## LaTeF [P63/mmc]
r²SCAN results
magnetic moment: 0.00 μB/formula unit

## tetragonal F7GaMg2 [#136]
r²SCAN results
net magnetic moment: 0.00 μB per formula unit

## NaSrBi2O6 [Pmc21]
r²SCAN results
magnetic moment: 0.00 μB per formula unit

## matlockite-type gadolinium oxide chloride
r²SCAN results
total spin moment: 0.00 μB per formula unit

## rhombohedral AuSb6Sn3 [#166]
r²SCAN results
magnetic moment: 0.00 μB/formula unit

## orthorhombic CCo2HfSi [#63]
r²SCAN results
net moment: 0.00 μB/formula unit

## hexagonal BaMoSe3 [#194]
GGA-PBEsol results
remark: another spin order may be lower
total spin moment per formula unit: 1.29 μB

## trigonal Cl7Fe2 [#162]
r²SCAN+rVV10 results
net magnetic moment: 9.0 μB/formula unit

## tetragonal NiTe4Tl2Zr [#121]
r²SCAN results
remark: another spin order may be lower
magnetic moment: 2.00 μB per formula unit

## tetragonal Si3W4 [#139]
r²SCAN results
total magnetic moment per formula unit: 0.00 μB

## CaCu6O8 [Fm-3m]
r²SCAN results
remark: the magnetic order is undecided
magnetic moment: 1.98 μB/formula unit

## rhombohedral C5Ti3W4 [#166]
r²SCAN results
net magnetic moment: 0.00 μB/formula unit

## triclinic Cl6Sn2Zn [#1]
r²SCAN results
total magnetic moment per formula unit: 0.00 μB

## triclinic AgMo9NaSe11Tl2 [#2]
HSE06 results
net moment: 0.00 μB/formula unit

## trigonal BiCdO6Sb [#149]
r²SCAN results
net magnetisation: 0.00 μB per formula unit

## monoclinic Cd4Mn2Se3Te3 [#6]
RPBE results
remark: another spin order may be lower
total spin moment: 10.00 μB per formula unit